First-principles data

- orthorhombic CuNaS₃U in Cmcm: r²SCAN shifted to the HSE06 gap theoretical onset–gap separation (E_onset − E_gap) 0.22 eV, energy at which direct absorption first reaches 10 per micrometre 2.55 eV, 589 nm absorption coefficient due to k-conserving transitions 0.00 per μm, limiting efficiency of a 0.5-micrometre-thick solar cell based on the direct absorption spectrum 12.8 %
- monoclinic Br₄I₂IrTl₂ in C2/m: r²SCAN+rVV10 shifted to the HSE06 gap theoretical onset–gap separation (E_onset − E_gap) 0.12 eV, energy at which direct absorption first reaches 10 per micrometre 0.98 eV, 589 nm absorption coefficient due to k-conserving transitions 8.2 per μm, limiting efficiency of a 0.5-micrometre-thick solar cell based on the direct absorption spectrum 23.8 %
- trigonal GeHPaPd in P3m1: r²SCAN shifted to the HSE06 gap+SOC theoretical onset–gap separation (E_onset − E_gap) 0.14 eV, energy at which direct absorption first reaches 10 per micrometre 0.56 eV, 589 nm absorption coefficient due to k-conserving transitions 66 per μm, limiting efficiency of a 0.5-micrometre-thick solar cell based on the direct absorption spectrum 3.4 %
- CuSbOS in P4/nmm: r²SCAN shifted to the HSE06 gap theoretical onset–gap separation (E_onset − E_gap) 0.48 eV, energy at which direct absorption first reaches 10 per micrometre 2.11 eV, 589 nm absorption coefficient due to k-conserving transitions 9.7 per μm, limiting efficiency of a 0.5-micrometre-thick solar cell based on the direct absorption spectrum 18.7 %
- monoclinic GaO₁₂Pu₃Rb₂ in C2/m: r²SCAN shifted to the HSE06 gap theoretical onset–gap separation (E_onset − E_gap) 0.00 eV, energy at which direct absorption first reaches 10 per micrometre 2.53 eV, 589 nm absorption coefficient due to k-conserving transitions 0.00 per μm, limiting efficiency of a 0.5-micrometre-thick solar cell based on the direct absorption spectrum 13.0 %
- tetragonal MgMoO₆Ta in P4₂nm: r²SCAN+U shifted to the HSE06 gap theoretical onset–gap separation (E_onset − E_gap) 0.24 eV, energy at which direct absorption first reaches 10 per micrometre 3.41 eV, 589 nm absorption coefficient due to k-conserving transitions 2.0 per μm, limiting efficiency of a 0.5-micrometre-thick solar cell based on the direct absorption spectrum 17.3 %
- Sr2CaP4 in Fdd2: r²SCAN+rVV10 shifted to the HSE06 gap theoretical onset–gap separation (E_onset − E_gap) 0.28 eV, energy at which direct absorption first reaches 10 per micrometre 1.98 eV, 589 nm absorption coefficient due to k-conserving transitions 17 per μm, limiting efficiency of a 0.5-micrometre-thick solar cell based on the direct absorption spectrum 23.1 %
- Rb3MoF8 in Cmc21: r²SCAN+U shifted to the HSE06 gap theoretical onset–gap separation (E_onset − E_gap) 0.78 eV, energy at which direct absorption first reaches 10 per micrometre 5.57 eV, 589 nm absorption coefficient due to k-conserving transitions 0.00 per μm, limiting efficiency of a 0.5-micrometre-thick solar cell based on the direct absorption spectrum 1.7 %
- orthorhombic MoO₆Sr₂V in Cmmm: r²SCAN+U shifted to the HSE06 gap theoretical onset–gap separation (E_onset − E_gap) 0.52 eV, energy at which direct absorption first reaches 10 per micrometre 1.24 eV, limiting efficiency of a 0.5-micrometre-thick solar cell based on the direct absorption spectrum 13.2 %
- orthorhombic ClRaSe in Immm: r²SCAN+rVV10 shifted to the HSE06 gap theoretical onset–gap separation (E_onset − E_gap) 2.24 eV, energy at which direct absorption first reaches 10 per micrometre 4.60 eV, 589 nm absorption coefficient due to k-conserving transitions 0.00 per μm, limiting efficiency of a 0.5-micrometre-thick solar cell based on the direct absorption spectrum 0.8 %
- monoclinic Br₆PbPd in C2/c: r²SCAN+rVV10 shifted to the HSE06 gap theoretical onset–gap separation (E_onset − E_gap) 0.06 eV, energy at which direct absorption first reaches 10 per micrometre 1.97 eV, 589 nm absorption coefficient due to k-conserving transitions 24 per μm, limiting efficiency of a 0.5-micrometre-thick solar cell based on the direct absorption spectrum 27.0 %
- rhombohedral AmINa₂O₆ in R-3: r²SCAN shifted to the HSE06 gap theoretical onset–gap separation (E_onset − E_gap) 0.02 eV, energy at which direct absorption first reaches 10 per micrometre 3.19 eV, 589 nm absorption coefficient due to k-conserving transitions 0.00 per μm, limiting efficiency of a 0.5-micrometre-thick solar cell based on the direct absorption spectrum 8.0 %